Simulation summary

With r²SCAN, we obtain for Au7Ga (Fm-3m, cubic) a field gradient Vzz (Ga) of 0.00 ×10²¹ V/m².
With r²SCAN, we obtain for Zr6Pb2O (P4/mnc, tetragonal) a field gradient Vzz (Pb) of -16.3 ×10²¹ V/m², a field gradient's asymmetry (Pb) of 0.53, a field gradient Vzz (O) of 2.10 ×10²¹ V/m², a field gradient's asymmetry (O) of 0.00, a quadrupole coupling size (O) of 1.30 MHz and a highest NQR line (O) of 0.390 MHz.